{"formula": "MgBaTe₂", "sg": "Pnma", "xc": "r2SCAN+rVV10", "quadrupole coupling size (Mg) [MHz]": 5.26, "highest NQR line (Mg) [MHz]": 1.44}
{"formula": "orthorhombic PbZrO₃(001) on a cubic Ge(110) substrate", "xc": "r2SCAN+rVV10", "work of separation [J/m²]": 0.921, "shortest distance across [Å]": 1.88, "interface dipole [eV]": -1.43}
{"formula": "zinc-blende ZnTe", "case": "N-vacancy pair (NTe–VZn)", "xc": "HSE06 hybrid DFT", "remark": "N_Te–v_Zn(+1) can rearrange into a lower defect; the host may rearrange around N_Te–v_Zn(+1); N_Te–v_Zn can rearrange into a lower defect", "net spin moment (charge +1) [μB]": 0}
{"formula": "AuAsO4", "sg": "C2/c", "case": "S on O's site, site 8f at 0.02 0.23 0.07", "xc": "r2SCAN with HSE06 band edges", "unpaired electrons (charge +1)": 1, "unpaired electrons (charge 0)": 0.00}
{"formula": "BaSrMgSbP", "sg": "Cmc21", "case": "(100) surface, ending in BaSrMgSbP over BaSrMgSbP, from the bulk band edges", "xc": "r2SCAN+rVV10", "surface ionization energy [eV]": 3.40}
{"formula": "NbTe", "sg": "P63/mmc", "xc": "r2SCAN meta-GGA", "density [g/cm³]": 8.462, "mean distance to the nearest neighbour [Å]": 2.813, "lattice constant a [Å]": 3.682, "lattice constant c [Å]": 7.373, "mean distance from the Te site to its 6 nearest neighbours [Å]": 2.813}
{"formula": "monoclinic Pt₃Si(10-1) on a cubic ZnS(110) substrate", "xc": "r2SCAN+rVV10", "remark": "this method failed a lab check: work of separation", "work of separation [J/m²]": 1.45}
{"formula": "Cs3K2AuAs2", "sg": "R-3m", "xc": "r2SCAN meta-GGA", "mean electron effective mass [m_e]": 0.23}
{"formula": "CdZnS2", "sg": "P-4m2", "xc": "G0W0@r2SCAN", "computed excess of the least direct gap over the band gap by G0W0, before the exciton [eV]": 0.00}
{"formula": "rock-salt CdO", "case": "-1.5% isotropic strain within the (110) plane", "xc": "HSE06 hybrid DFT", "computed smallest direct gap [eV]": 2.257, "energy relative to the unstrained cell [meV/atom]": 4.052, "mean in-plane stress, positive in tension [GPa]": -3.340, "experimental value": "CdO (Fm-3m): smallest direct gap = 2.22 eV (polycrystal, optical, degenerate n-type, annealed at 800 C, Burstein-shifted, photocurrent spectroscopy)"}
{"formula": "ZnAuCu₂Mg₂Sc₂", "sg": "P-4m2", "case": "neutral Sc monovacancy (VSc), Sc-rich limit", "xc": "r2SCAN meta-GGA", "unrelaxed formation energy [eV]": 2.84, "change of net moment [μB]": 0.0}
{"formula": "GeSi₂As₄", "sg": "I-42m", "xc": "r2SCAN meta-GGA", "distance to the next valence band [eV]": 0.00}